Computed values

With r2SCAN+rVV10, we obtain for amorphous P–Se–S (10 at.% P, 77 at.% Se and 13 at.% S) (remark: a learned potential made the glass; its conductivities tend to be high) a Cahill-Pohl minimum thermal conductivity at 300 K of 0.24 W/(m K), a Cahill-Pohl minimum thermal conductivity at high temperature of 0.24 W/(m K), a longitudinal speed of sound of 2.06 km/s and a transverse speed of sound of 1.11 km/s.